Computed values

Mn$_7$O$_{12}$Y (space group Im$\bar{3}$, cubic) was studied in r2SCAN+U, where its E$_{hull}$ equals 48 meV/atom, its electronic density of states at the Fermi level N(E$_F$) equals 0.15 per eV per atom, its Sommerfeld parameter γ from the bare DOS at E$_F$ equals 7.0 mJ/(mol K²) and its density ρ equals 5.38 g/cm³. Within r2SCAN, AuSrZn$_3$ (space group I4mm, tetragonal) is found to have an E$_{hull}$ of 33 meV/atom, a cohesion energy of 2.33 eV per atom, an electronic density of states at the Fermi level N(E$_F$) of 0.50 per eV per atom, a Sommerfeld parameter γ from the bare DOS at E$_F$ of 5.90 mJ/(mol K²), a density ρ of 7.75 g/cm³ and a SOC-corrected formation energy of -0.414 eV per atom.